formula, space group, case, method, computed smallest valence-to-conduction band gap at the same k-point [eV]
lithium zinc phosphide, F-43m, -0.75% uniaxial strain along [111], GW (G₀W₀@PBE), 2.400
CaH4Mg, P21/m, -0.75% biaxial strain in the (010) plane, HSE06@PBE, 4.236